First-principles data

When a carbon dopant on a nitrogen site in MgBa₄Si₂N₆ (Fddd) (Wyckoff position 16f (0.12, 0.51, 0.12)) is calculated with r2SCAN with HSE06 band edges, the emission FWHM at 300 K for electron capture in charge state 0 is 0.46 eV. We ran r2SCAN with HSE06 band edges on a nickel dopant on a gallium site in GaAgSiS₄ (I4̄) (remark: further charges may be stable) and found that its emission FWHM at 300 K for electron capture in charge state 0 is 0.32 eV. When an aluminum dopant on a germanium site in magnesium germanium nitride (I4̄2d) is calculated with r2SCAN with HSE06 band edges (remark: further charges may be stable), the emission FWHM at 300 K for electron capture in charge state 0 is 0.51 eV. We ran r2SCAN+rVV10 with HSE06 band edges on an oxygen dopant on an antimony site in Al₂GaSb₃ (Cc) (Wyckoff position 4a (0.12, 0.25, 0.88)) (remark: further charges may be stable) and found that its emission FWHM at 300 K for electron capture in charge state +1 is 0.33 eV. When a tungsten dopant on a gallium site in indium gallium zinc oxide (R3m) is calculated with HSE06 hybrid DFT, the emission bandwidth at 300 K for hole capture by a center of charge +2 is 0.70 eV. We ran r2SCAN with HSE06 band edges on the scandium vacancy in Al₃ScN₄ (Cm) (remark: further charges may be stable) and found that its emission bandwidth at 300 K for hole capture by a center of charge -2 is 0.47 eV. When N on O's site in zircon-type ScVO4 (I41/amd) is calculated with r2SCAN with HSE06 band edges (remark: further charges may be stable), the emission FWHM at 300 K for electron capture in charge state 0 is 0.62 eV. When a native selenium interstitial in zinc aluminum selenide (I4̄) is calculated with r2SCAN with HSE06 band edges, the emission FWHM at 300 K for electron capture in charge state +1 is 0.48 eV. We ran r2SCAN+rVV10 with HSE06 band edges on the praseodymium vacancy in PmPr₂Cs₃S₆ (C2/m) (remark: further charges may be stable) and found that its emission FWHM at 300 K for electron capture in charge state -2 is 0.41 eV. When a vanadium dopant on a magnesium site in AlMg₂CuSe₄ (I4̄2m) is calculated with r2SCAN with HSE06 band edges (remark: further charges may be stable), the emission bandwidth at 300 K for hole capture by a center of charge 0 is 0.33 eV. We ran r2SCAN with HSE06 band edges on a dysprosium dopant on a zinc site in defect spinel Ti₃Zn₂O₈ (remark: further charges may be stable) and found that its emission bandwidth at 300 K for hole capture by a center of charge 0 is 0.61 eV. We ran r2SCAN+rVV10 with HSE06 band edges on an antimony dopant on a tin site in tin(II) monofluorophosphate (P2₁/c) (remark: further charges may be stable) and found that its emission bandwidth at 300 K for hole capture by a center of charge 0 is 0.85 eV.